Calculated properties

r2SCAN run on hexagonal Ti4ZnSiN2 (space group No. 187) (remark: metallic, and in good metals electrons carry most of the heat) finished: B/G = 1.60, compressional wave velocity = 7.77 km s⁻¹, transverse wave speed c_T = 4.54 km s⁻¹, average sound velocity = 5.03 km s⁻¹, Debye temp. = 643 K, minimum lattice contribution to the thermal conductivity = 1.7 W/mK
r2SCAN run on orthorhombic TiO(SO4)·H2O (space group No. 19) finished: B/G = 1.28, compressional wave velocity = 5.11 km s⁻¹, transverse wave speed c_T = 3.16 km s⁻¹, average sound velocity = 3.48 km s⁻¹, Debye temp. = 469 K, minimum lattice contribution to the thermal conductivity = 1.3 W/mK